| compound | space group | functional | result |
|---|---|---|---|
| Pd5SnSe | P4/mmm | r2SCAN | tin electric field gradient (V_zz) -2.55 ×10²¹ V/m²; asymmetry parameter η of the Sn EFG tensor 0.00; selenium electric field gradient (V_zz) 7.52 ×10²¹ V/m²; asymmetry parameter η of the Se EFG tensor 0.00 |
| Ti8Al4CN3 | P-3m1 | r2SCAN | carbon electric field gradient (V_zz) 0.37 ×10²¹ V/m²; asymmetry parameter η of the C EFG tensor 0.00 |
| NiVO3 | P-1 | r²SCAN+U | nickel electric field gradient (V_zz) -3.62 ×10²¹ V/m²; asymmetry parameter η of the Ni EFG tensor 0.29; absolute value of the nuclear quadrupole coupling constant of nickel 14.2 MHz; max. NQR freq. (Ni) 7.19 MHz; vanadium electric field gradient (V_zz) 4.60 ×10²¹ V/m²; asymmetry parameter η of the V EFG tensor 0.55 |
| rhombohedral bismuth iodide | - | r²SCAN+rVV10 | bismuth electric field gradient (V_zz) 0.94 ×10²¹ V/m²; asymmetry parameter η of the Bi EFG tensor 0.00; absolute value of the nuclear quadrupole coupling constant of bismuth 9.54 MHz; max. NQR freq. (Bi) 1.59 MHz; iodine electric field gradient (V_zz) -41.2 ×10²¹ V/m²; asymmetry parameter η of the I EFG tensor 0.07 |
| RbKGeSe2S | C2/m | r²SCAN+rVV10 | sulfur electric field gradient (V_zz) -14.7 ×10²¹ V/m²; asymmetry parameter η of the S EFG tensor 0.48; absolute value of the nuclear quadrupole coupling constant of sulfur 24.6 MHz; max. NQR freq. (S) 12.8 MHz |
| Ta2Nb3W3 | Immm | r2SCAN | tantalum electric field gradient (V_zz) 3.55 ×10²¹ V/m²; asymmetry parameter η of the Ta EFG tensor 0.73; absolute value of the nuclear quadrupole coupling constant of tantalum 272 MHz; max. NQR freq. (Ta) 55.0 MHz |
| TaPtGe | Pnma | r2SCAN | tantalum electric field gradient (V_zz) 4.10 ×10²¹ V/m²; absolute value of the nuclear quadrupole coupling constant of tantalum 314 MHz; max. NQR freq. (Ta) 66.1 MHz; germanium electric field gradient (V_zz) 1.70 ×10²¹ V/m² |
| GaSnI2Cl | Cmcm | r²SCAN+rVV10 | iodine electric field gradient (V_zz) -17.6 ×10²¹ V/m²; asymmetry parameter η of the I EFG tensor 0.11; absolute value of the nuclear quadrupole coupling constant of iodine 293 MHz; max. NQR freq. (I) 87.6 MHz; chlorine electric field gradient (V_zz) 4.29 ×10²¹ V/m²; asymmetry parameter η of the Cl EFG tensor 0.43 |
| V2Cr8Fe | C2/m | r2SCAN | vanadium electric field gradient (V_zz) -1.02 ×10²¹ V/m²; asymmetry parameter η of the V EFG tensor 0.76; absolute value of the nuclear quadrupole coupling constant of vanadium 1.28 MHz; max. NQR freq. (V) 0.258 MHz; iron electric field gradient (V_zz) 1.35 ×10²¹ V/m²; asymmetry parameter η of the Fe EFG tensor 0.24 |
| Nb6MoCr | I4/mmm | r2SCAN | molybdenum electric field gradient (V_zz) -3.21 ×10²¹ V/m²; asymmetry parameter η of the Mo EFG tensor 0.00; absolute value of the nuclear quadrupole coupling constant of molybdenum 1.71 MHz; max. NQR freq. (Mo) 0.513 MHz; chromium electric field gradient (V_zz) 0.41 ×10²¹ V/m²; asymmetry parameter η of the Cr EFG tensor 0.00 |
| La11Co5In | C2/m | r2SCAN | indium electric field gradient (V_zz) 3.27 ×10²¹ V/m²; asymmetry parameter η of the In EFG tensor 0.63; absolute value of the nuclear quadrupole coupling constant of indium 61.0 MHz; max. NQR freq. (In) 9.84 MHz |
| Ag2V3PoS6 | P-62m | r2SCAN | silver electric field gradient (V_zz) -8.51 ×10²¹ V/m²; asymmetry parameter η of the Ag EFG tensor 0.03; vanadium electric field gradient (V_zz) -4.66 ×10²¹ V/m²; asymmetry parameter η of the V EFG tensor 0.56; absolute value of the nuclear quadrupole coupling constant of vanadium 5.85 MHz; max. NQR freq. (V) 1.21 MHz |
| Ca2Ni3CuGa4 | P-4m2 | r2SCAN | calcium electric field gradient (V_zz) 0.61 ×10²¹ V/m²; asymmetry parameter η of the Ca EFG tensor 0.48; absolute value of the nuclear quadrupole coupling constant of calcium 0.606 MHz; max. NQR freq. (Ca) 0.127 MHz; copper electric field gradient (V_zz) 4.60 ×10²¹ V/m²; asymmetry parameter η of the Cu EFG tensor 0.00 |
| Cs2TlCd2Br7 | I4/mmm | r²SCAN+rVV10 | cadmium electric field gradient (V_zz) -2.56 ×10²¹ V/m²; asymmetry parameter η of the Cd EFG tensor 0.00 |
| W2Ni21B6 | Fm-3m | r2SCAN | tungsten electric field gradient (V_zz) 0.00 ×10²¹ V/m²; boron electric field gradient (V_zz) 0.31 ×10²¹ V/m²; asymmetry parameter η of the B EFG tensor 0.00; absolute value of the nuclear quadrupole coupling constant of boron 0.302 MHz; max. NQR freq. (B) 0.151 MHz |
| Mg3Rh2Ag3 | P-62m | r2SCAN | magnesium electric field gradient (V_zz) 1.77 ×10²¹ V/m²; asymmetry parameter η of the Mg EFG tensor 0.11; absolute value of the nuclear quadrupole coupling constant of magnesium 8.52 MHz; max. NQR freq. (Mg) 2.55 MHz; rhodium electric field gradient (V_zz) -4.47 ×10²¹ V/m²; asymmetry parameter η of the Rh EFG tensor 0.00 |
| Ra2EuBiO6 | R-3 | r2SCAN | radium electric field gradient (V_zz) -1.58 ×10²¹ V/m²; asymmetry parameter η of the Ra EFG tensor 0.56; bismuth electric field gradient (V_zz) -0.48 ×10²¹ V/m²; asymmetry parameter η of the Bi EFG tensor 0.27; absolute value of the nuclear quadrupole coupling constant of bismuth 4.89 MHz; max. NQR freq. (Bi) 0.811 MHz |
| Zr5Ni4Al | P4/m | r2SCAN | nickel electric field gradient (V_zz) -3.79 ×10²¹ V/m²; asymmetry parameter η of the Ni EFG tensor 0.99; absolute value of the nuclear quadrupole coupling constant of nickel 14.9 MHz; max. NQR freq. (Ni) 8.56 MHz; aluminum electric field gradient (V_zz) 0.73 ×10²¹ V/m²; asymmetry parameter η of the Al EFG tensor 0.00 |
| Y2Pt3AgSn4 | P-4m2 | r2SCAN | yttrium electric field gradient (V_zz) 3.34 ×10²¹ V/m²; asymmetry parameter η of the Y EFG tensor 0.13; asymmetry parameter η of the Ag EFG tensor 0.00 |
| C7H5NO5Pb | P21/c | r²SCAN+rVV10 | nitrogen electric field gradient (V_zz) -7.37 ×10²¹ V/m²; asymmetry parameter η of the N EFG tensor 0.20; absolute value of the nuclear quadrupole coupling constant of nitrogen 3.64 MHz; max. NQR freq. (N) 2.92 MHz; lead electric field gradient (V_zz) 17.4 ×10²¹ V/m²; asymmetry parameter η of the Pb EFG tensor 0.87 |
| Ca4MgZnGa2 | R-3m | r2SCAN | magnesium electric field gradient (V_zz) -0.16 ×10²¹ V/m²; asymmetry parameter η of the Mg EFG tensor 0.00; absolute value of the nuclear quadrupole coupling constant of magnesium 0.772 MHz; max. NQR freq. (Mg) 0.232 MHz; zinc electric field gradient (V_zz) 0.89 ×10²¹ V/m²; asymmetry parameter η of the Zn EFG tensor 0.00 |
| CaBe13 | Fm-3c | r2SCAN | calcium electric field gradient (V_zz) 0.00 ×10²¹ V/m² |
| Sc2Nb3Ge4 | Pnma | r2SCAN | scandium electric field gradient (V_zz) -0.94 ×10²¹ V/m²; asymmetry parameter η of the Sc EFG tensor 0.71; absolute value of the nuclear quadrupole coupling constant of scandium 5.02 MHz; max. NQR freq. (Sc) 1.02 MHz |
| La3Pt8Ge | R3m | r2SCAN | germanium electric field gradient (V_zz) -5.79 ×10²¹ V/m²; asymmetry parameter η of the Ge EFG tensor 0.00; absolute value of the nuclear quadrupole coupling constant of germanium 27.5 MHz; max. NQR freq. (Ge) 4.58 MHz |